Computed values

crystal, space group, case, functional, result
aluminum diboride, P6/mmm, +2% uniaxial strain along [1-100], MS1, "near-Fermi-level density of states (DOS, window half-width ≈ 0.2 eV) 0.128 states/eV per atom; elastic strain energy 5.399 meV/atom; σ_uniaxial (tensile > 0) 10.13 GPa"
BaSnBi2, Cmcm, +2% biaxial strain in the (100) plane, DFT-LDA, "near-Fermi-level density of states (DOS, window half-width ≈ 0.2 eV) 0.467 states/eV per atom"
Nb2PdSe4, C2/m, -, HISS, "near-Fermi-level density of states (DOS, window half-width ≈ 0.2 eV) 0.224 states/eV per atom"
TiNbRu2Co2, Imm2, "+2.25% biaxial strain in the (010) plane, other dimensions held", HSE06 hybrid DFT, "near-Fermi-level density of states (DOS, window half-width ≈ 0.2 eV) 0.859 states/eV per atom; elastic strain energy 22.01 meV/atom; half-trace of the in-plane stress tensor (compression negative) 10.76 GPa"